DFT results

Ba₃Er₄O₉ in R32
functional: r²SCAN
vibrational Helmholtz free energy at 50 K: 46 meV atom⁻¹
vibrational Helmholtz free energy at 100 K: 43 meV atom⁻¹
vibrational Helmholtz free energy at 200 K: 27 meV atom⁻¹
vibrational Helmholtz free energy at 298 K: 1 meV atom⁻¹
vibrational Helmholtz free energy at 600 K: -116 meV atom⁻¹
vibrational Helmholtz free energy at 1000 K: -329 meV atom⁻¹

TmAlGe in Cmcm
functional: r²SCAN
absolute value of the nuclear quadrupole coupling constant of germanium: 28.3 MHz
highest nuclear quadrupole resonance frequency of germanium: 4.68 MHz

Rb₂TlNp₂O₇ in P1̄
functional: r2SCAN+U
calculated lowest direct bandgap: 1.87 eV
calculated electronic band gap E_g with SOC included: 1.49 eV

La4RuCu in C2/c
functional: r²SCAN
3d-projected electron count per Cu site in the occupied bands: 9.6
centre of gravity of the occupied Cu 3d states with respect to the Fermi energy: -3.31 eV

Sn2OF2 in C2/m
functional: r2SCAN+rVV10
vibrational Helmholtz free energy at 50 K: 39 meV atom⁻¹
vibrational Helmholtz free energy at 100 K: 34 meV atom⁻¹
vibrational Helmholtz free energy at 200 K: 15 meV atom⁻¹
vibrational Helmholtz free energy at 298 K: -14 meV atom⁻¹
vibrational Helmholtz free energy at 600 K: -144 meV atom⁻¹
vibrational Helmholtz free energy at 1000 K: -375 meV atom⁻¹

HfTi₅N₆ in C2/m
functional: r²SCAN
volume per atom: 9.9 Å3/atom

Sr₂Zn₄InSi₃ in P4̄m2
functional: r²SCAN
bulk elastic modulus: 66 GPa

CsRb2InBr3Cl in Pm, +0.8% biaxial strain in the (001) plane
functional: r²SCAN
E_strained − E_unstrained: 0.230 meV atom⁻¹
avg. in-plane stress (+ = tension): 0.113 GPa

Bi₃SbO₂S₄ in Cm, at 1.5 GPa
functional: r²SCAN
calculated E_g (direct): 1.597 eV

Sr3CdIrO6 in R-3c
functional: r²SCAN
saturation magnetic polarisation J_s: 0.075 T

Sr5YZn6 in Cmmm
functional: r²SCAN
ω_p: 3.54 eV
RMS Fermi velocity: 4.44 ×10⁵ m/s
ρλ: 19.1 ×10⁻¹⁶ Ω m²
minimum plasma frequency: 2.98 eV
Drude plasma energy (maximum over directions): 3.83 eV
ρ_0λ along the best axis: 16.3 ×10⁻¹⁶ Ω m²

O3-NaCrO2 in R-3m
functional: r2SCAN+U
average Bader volume of Na: 7.4 Å³
average Bader volume of Cr: 7.8 Å³
average Bader volume of O: 12.7 Å³

amorphous O₆₀Y₄₀, electrons trapped by the film itself
functional: HSE06
remark: this method missed its lab check; a learned potential made the glass; often inside a band
σ[ε_vert(-1→-2) − E_VBM] over sites: 0.14 eV

LaZnInSe₃ in Cmcm
functional: r2SCAN+rVV10 shifted to the HSE06 gap
calculated absorption onset relative to the band gap: 0.11 eV
optical absorption edge at 10 μm⁻¹ (direct transitions only): 3.17 eV
α at 589 nm (direct transitions only): 0.00 per μm
η_max of an ideal 0.5 μm thick solar cell (direct transitions only): 17.3 %

trirutile-type Li₂GeF₆, native germanium interstitial (Geᵢ)
functional: HSE06
remark: further charges may be stable
(4+/2+) CTL above the VBM: 2.67 eV
(4+/2+) CTL below the CBM: 6.14 eV
(2+/0) CTL above the VBM: 5.76 eV
(2+/0) CTL below the CBM: 3.05 eV

AuIn₄S₃ in Pmmn
functional: r2SCAN+rVV10
unscreened plasma energy of the conduction electrons: 2.48 eV
minimum unscreened plasma energy over polarizations: 1.01 eV
lowest plasmon excitation energy: 13.99 eV
α_s (opaque sample): 57 %
daylight transmission at 10 nm thickness: 37 %
spectral width of the hyperbolic regime: 0.01 eV